Calculated properties

Task: estimate the DFT-r2SCAN result for tetragonal Pd7AgGa2 in I4/mmm.
Answer: avg. Bader charge (Pd) -0.22 e, avg. Bader charge (Ag) 0.15 e and avg. Bader charge (Ga) 0.68 e

Task: estimate the r2SCAN+U result for triclinic ZnVSiO5 in P-1.
Answer: energy above hull (E_hull) 46 meV per atom and calculated density 4.29 g/cm3